Q: What does BEEF-vdW give for Ru4NiPt3P4 (ruthenium nickel platinum phosphide) (P-43m)?
A: The cell volume V is 173.4 Å³ and the number of atoms in the cell is 12.

Task: estimate the r²SCAN result for Cd3Y2O6 (R3m).
Answer: cell volume V (hexagonal axes) 529.6 Å³, number of atoms in the cell 33 and volume per atom 16.05 Å³

Task: estimate the PBEsol result for As3P (R-3m).
Answer: cell volume V (hexagonal axes, 24 atoms) 471.6 Å³ and volume per atom 19.65 Å³

Task: estimate the r²SCAN result for ScCu2GeSi (P4/mmm).
Answer: cell volume V (Z = 2) 150.6 Å³